Crystal, Symmetry, Functional, Result
Ni2Fe3, Immm, r²SCAN, energy above hull 37 meV/atom; cohesive energy 4.71 eV/atom; states at Fermi level 0.64 per eV per atom; unenhanced Sommerfeld coefficient 7.50 mJ/(mol K²); density 8.29 g/cm³
Ba2CaPd4Sn3, P-4m2, r²SCAN, energy above hull 40 meV/atom; cohesive energy 4.00 eV/atom; states at Fermi level 0.62 per eV per atom; unenhanced Sommerfeld coefficient 14.7 mJ/(mol K²); density 7.22 g/cm³; formation energy with spin-orbit coupling -0.762 eV/atom
Y5InAl4, P4/mmm, r²SCAN, energy above hull 54 meV/atom; cohesive energy 4.20 eV/atom; states at Fermi level 0.35 per eV per atom; unenhanced Sommerfeld coefficient 8.2 mJ/(mol K²); density 4.61 g/cm³
Zr2MnZn, P4/mmm, r²SCAN, energy above hull 72 meV/atom; cohesive energy 4.17 eV/atom; states at Fermi level 0.74 per eV per atom; unenhanced Sommerfeld coefficient 7.00 mJ/(mol K²); density 6.75 g/cm³
NiPdCuSb, F-43m, r²SCAN, energy above hull 115 meV/atom; cohesive energy 3.92 eV/atom; states at Fermi level 0.45 per eV per atom; unenhanced Sommerfeld coefficient 4.28 mJ/(mol K²); density 10.07 g/cm³; formation energy with spin-orbit coupling -0.114 eV/atom
Al3Ir2Mn, P4/mmm, r²SCAN, energy above hull 64 meV/atom; cohesive energy 5.49 eV/atom; states at Fermi level 0.24 per eV per atom; unenhanced Sommerfeld coefficient 3.42 mJ/(mol K²); density 10.62 g/cm³; formation energy with spin-orbit coupling -0.764 eV/atom
ScCoRhSn, F-43m, r²SCAN, energy above hull 15 meV/atom; cohesive energy 5.03 eV/atom; states at Fermi level 0.28 per eV per atom; unenhanced Sommerfeld coefficient 2.64 mJ/(mol K²); density 8.50 g/cm³; formation energy with spin-orbit coupling -0.665 eV/atom
BiAg5Mg4, P4/mmm, r²SCAN, energy above hull 75 meV/atom; cohesive energy 2.47 eV/atom; states at Fermi level 0.33 per eV per atom; unenhanced Sommerfeld coefficient 7.9 mJ/(mol K²); density 7.26 g/cm³; formation energy with spin-orbit coupling -0.117 eV/atom
Sn4Rh2Mg, R-3m, r²SCAN, energy above hull 27 meV/atom; cohesive energy 4.04 eV/atom; states at Fermi level 0.42 per eV per atom; unenhanced Sommerfeld coefficient 6.86 mJ/(mol K²); density 7.64 g/cm³; formation energy with spin-orbit coupling -0.374 eV/atom
PtIrLa2, Amm2, r²SCAN, energy above hull 19 meV/atom; cohesive energy 6.19 eV/atom; states at Fermi level 0.49 per eV per atom; unenhanced Sommerfeld coefficient 4.56 mJ/(mol K²); density 11.24 g/cm³; formation energy with spin-orbit coupling -0.983 eV/atom
Al5Ni2Nb, I4/mmm, r²SCAN, energy above hull 28 meV/atom; cohesive energy 4.77 eV/atom; states at Fermi level 0.28 per eV per atom; unenhanced Sommerfeld coefficient 5.36 mJ/(mol K²); density 5.19 g/cm³
Sn3Y5C, P63/mcm, r²SCAN, energy above hull 17 meV/atom; cohesive energy 5.04 eV/atom; states at Fermi level 0.66 per eV per atom; unenhanced Sommerfeld coefficient 13.95 mJ/(mol K²); density 5.91 g/cm³; formation energy with spin-orbit coupling -0.824 eV/atom
Pd4Ti3Sb4, Pm, r²SCAN, energy above hull 98 meV/atom; cohesive energy 4.25 eV/atom; states at Fermi level 0.27 per eV per atom; unenhanced Sommerfeld coefficient 7.0 mJ/(mol K²); density 8.20 g/cm³; formation energy with spin-orbit coupling -0.554 eV/atom
AuAg5Se4, C2/m, r²SCAN, energy above hull 69 meV/atom; cohesive energy 2.85 eV/atom; states at Fermi level 0.19 per eV per atom; unenhanced Sommerfeld coefficient 4.5 mJ/(mol K²); density 8.15 g/cm³; formation energy with spin-orbit coupling -0.063 eV/atom
Pt2PdSr2, Immm, r²SCAN, energy above hull 15 meV/atom; cohesive energy 4.65 eV/atom; states at Fermi level 0.40 per eV per atom; unenhanced Sommerfeld coefficient 4.70 mJ/(mol K²); density 9.64 g/cm³; formation energy with spin-orbit coupling -0.805 eV/atom
Zr2Ni3In5, Cmc21, r²SCAN, energy above hull 66 meV/atom; cohesive energy 4.05 eV/atom; states at Fermi level 0.42 per eV per atom; unenhanced Sommerfeld coefficient 9.8 mJ/(mol K²); density 8.43 g/cm³
orthorhombic NiHoO3, -, r2SCAN+U, energy above hull 0.0 meV/atom; states at Fermi level 0.13 per eV per atom; unenhanced Sommerfeld coefficient 1.50 mJ/(mol K²); density 8.62 g/cm³; net moment without 4f moments 1 μB per formula unit
FeZr6Se2, Pnnm, r²SCAN, energy above hull 10 meV/atom; cohesive energy 5.60 eV/atom; states at Fermi level 0.69 per eV per atom; unenhanced Sommerfeld coefficient 14.58 mJ/(mol K²); density 6.93 g/cm³
IrNi2Sc3, P4/mmm, r²SCAN, energy above hull 18 meV/atom; cohesive energy 5.44 eV/atom; states at Fermi level 0.53 per eV per atom; unenhanced Sommerfeld coefficient 7.50 mJ/(mol K²); density 7.72 g/cm³; formation energy with spin-orbit coupling -0.682 eV/atom
BiRhSc4, P21/m, r²SCAN, energy above hull 77 meV/atom; cohesive energy 4.60 eV/atom; states at Fermi level 0.65 per eV per atom; unenhanced Sommerfeld coefficient 9.24 mJ/(mol K²); density 6.10 g/cm³; formation energy with spin-orbit coupling -0.606 eV/atom
La6P5, C2/m, r2SCAN+rVV10, energy above hull 0.0 meV/atom; cohesive energy 5.58 eV/atom; states at Fermi level 0.41 per eV per atom; unenhanced Sommerfeld coefficient 10.8 mJ/(mol K²); density 5.04 g/cm³
Ca2Mo3As3, P-6m2, r²SCAN, energy above hull 0.0 meV/atom; cohesive energy 4.46 eV/atom; states at Fermi level 0.14 per eV per atom; unenhanced Sommerfeld coefficient 2.72 mJ/(mol K²); density 5.87 g/cm³
Fe6MnGe, P-6m2, r²SCAN, energy above hull 127 meV/atom; cohesive energy 4.33 eV/atom; states at Fermi level 0.52 per eV per atom; unenhanced Sommerfeld coefficient 9.76 mJ/(mol K²); density 7.91 g/cm³
ZnAs, Cm, r²SCAN, energy above hull 70 meV/atom; cohesive energy 2.32 eV/atom; states at Fermi level 0.09 per eV per atom; unenhanced Sommerfeld coefficient 0.42 mJ/(mol K²); density 5.65 g/cm³